First-principles data

Zn2Sn2AsP3 (space group C2); G₀W₀@r²SCAN (with r²SCAN's spin-orbit coupling added); calculated lowest direct energy gap at the G0W0 level including spin–orbit interaction: 1.37 eV; calculated energy difference between the lowest direct and fundamental quasiparticle gaps (G₀W₀ including spin–orbit coupling): 0.00 eV
Ga2Ge2AsTe (space group R3m); G₀W₀@r²SCAN (with r²SCAN's spin-orbit coupling added); calculated lowest direct energy gap at the G0W0 level including spin–orbit interaction: 1.08 eV; calculated energy difference between the lowest direct and fundamental quasiparticle gaps (G₀W₀ including spin–orbit coupling): 0.33 eV
2H epsilon-GaSe; G₀W₀@r²SCAN (with r²SCAN's spin-orbit coupling added); calculated lowest direct energy gap at the G0W0 level including spin–orbit interaction: 2.15 eV; calculated energy difference between the lowest direct and fundamental quasiparticle gaps (G₀W₀ including spin–orbit coupling): 0.00 eV
SrNb2O6 (space group C2/c); G₀W₀@r²SCAN (with r²SCAN's spin-orbit coupling added); calculated lowest direct energy gap at the G0W0 level including spin–orbit interaction: 5.05 eV; calculated energy difference between the lowest direct and fundamental quasiparticle gaps (G₀W₀ including spin–orbit coupling): 0.07 eV